First-principles data

With GGA-PBEsol, we obtain for the (112̄0) facet of rhombohedral V₂GaC (R3̄m) (7.3 Å thick film) a density of states within about 0.2 eV of the Fermi energy of 0.772 states/eV per atom.
With r2SCAN+U, we obtain for ScV2O6 (Cm) an elastic tensor component C44 of 20.8 GPa, an elastic tensor component C55 of 74.3 GPa, an elastic tensor component C66 of 40.1 GPa, an elastic tensor component C15 of 7.6 GPa, an elastic tensor component C25 of -33.3 GPa and an elastic tensor component C35 of -28.6 GPa.